Computed values

formula & symmetry & method & result \\
\hline
NaBe4As3 & P4/mmm & r2SCAN meta-GGA & volume of the unit cell (8 atoms) 131.0 Å³ \\
rock salt ZnO & Fm$\bar{3}$m & DFT-LDA & volume of the unit cell (Z = 4) 75.18 Å³ \\
hexagonal AlP & P6$_3$/mmc & rev-vdW-DF2 & unit-cell volume (Z = 2) 100.3 Å³ \\
monoclinic SbTeI & C2/m & vdW-DF3-opt2 & unit cell volume 420.8 Å³; number of atoms in the cell 12; volume per atom 35.07 Å³ \\
orthorhombic Ga$_2$Ir$_3$B & Pmm2 & DFT (PBEsol) & unit-cell volume (6 atoms) 78.50 Å³ \\
Hg3ZnSeSTe2 & Amm2 & PET-MAD-S 1.6+D3(BJ) (machine-learned potential) & volume of the conventional unit cell 467.0 Å³; number of formula units Z 2; volume per atom 29.18 Å³ \\
cubic RhLiCs$_2$F$_6$ & Fm$\bar{3}$m & r²SCAN+rVV10 & volume of the conventional unit cell 610.0 Å³; number of formula units Z 4 \\
L12 Pt$_3$Al & - & DFT (PBEsol) & unit-cell volume (4 atoms) 58.06 Å³ \\
TiNiCu4Al2 & Pmmm & DFT (PBEsol) & unit cell volume 100.6 Å³; number of atoms in the cell 8; volume per atom 12.57 Å³ \\
triclinic Mg$_3$Bi$_6$Te$_2$Br$_8$ & P$\bar{1}$ & r²SCAN+rVV10 & unit-cell volume (19 atoms) 600.6 Å³; volume per atom 31.61 Å³ \\
monoclinic InSc$_4$N$_5$ & C2/m & DFT (PBEsol) & volume of the unit cell (20 atoms) 228.4 Å³ \\
B2 SrS & - & r2SCAN meta-GGA & unit-cell volume 48.70 Å³; number of atoms in the cell 2 \\
marcasite-type RuAs$_2$ & Pnnm & LAK & volume of the conventional unit cell (Z = 2) 105.1 Å³ \\
rhombohedral Co$_3$IrNb$_2$ & R$\bar{3}$m & DFT (PBEsol) & cell volume V (hexagonal axes, 18 atoms) 235.6 Å³; volume per atom 13.09 Å³ \\
trigonal AlGa$_3$N$_2$As$_2$ & P3m1 & optB88-vdW & unit-cell volume 137.4 Å³; number of atoms in the cell 8 \\
tetragonal CdKSb & P4/nmm & r²SCAN+rVV10 & volume of the conventional unit cell 188.2 Å³; number of atoms in the cell 6 \\